Calculated properties

Task: estimate the r2SCAN+rVV10 result for monoclinic AlGeBi [Pm, #6].
Answer: conventional cell volume 1915 Å³, number of atoms in the cell 78 and volume per atom 24.55 Å³

Task: estimate the r2SCAN+rVV10 result for La4O4Se3 [Amm2].
Answer: conventional cell volume 459.8 Å³, number of atoms in the cell 22 and volume per atom 20.90 Å³

Task: estimate the PBEsol result for orthorhombic CsTlCu<sub>2</sub>I<sub>4</sub> [I222, #23].
Answer: conventional cell volume (Z = 2) 628.3 Å³

Q: What does rev-vdW-DF2 give for Ti3Si [Pm-3n]?
A: The conventional cell volume (Z = 2) is 122.5 Å³ and the volume per atom is 15.31 Å³.

Task: estimate the HSE06 result for rhombohedral Ga<sub>2</sub>Al<sub>3</sub>P<sub>3</sub>As<sub>2</sub> [R3m, #160].
Answer: conventional cell volume (hexagonal axes, 30 atoms) 643.1 Å³

Task: estimate the r2SCANh result for trigonal Li<sub>2</sub>Rh<sub>2</sub>Se<sub>3</sub>S [P3m1, #156].
Answer: conventional cell volume 139.0 Å³ and number of formula units Z 1

Task: estimate the SevenNet-0+D3(BJ) (machine-learned potential) result for rhombohedral stannic sulfide [R-3m, #166].
Answer: conventional cell volume (hexagonal axes, 9 atoms) 203.7 Å³ and volume per atom 22.64 Å³

Q: What does HSE06 give for cubic ordered Mg<sub>0.25</sub>Cd<sub>0.75</sub>S [P-43m, #215]?
A: The conventional cell volume is 197.7 Å³, the number of atoms in the cell is 8 and the volume per atom is 24.71 Å³.